Computed values

r2SCAN meta-GGA run on La2Ni8RhAl (Cmmm, #65) finished: mean Bader charge on lanthanum atoms = 1.45 e, mean Bader charge on nickel atoms = -0.46 e, mean Bader charge on rhodium atoms = -0.69 e, mean Bader charge on aluminum atoms = 1.50 e
r2SCAN meta-GGA run on Zr2RhPd5 (Pbam, #55) finished: mean Bader charge on zirconium atoms = 1.79 e, mean Bader charge on rhodium atoms = -0.69 e, mean Bader charge on palladium atoms = -0.58 e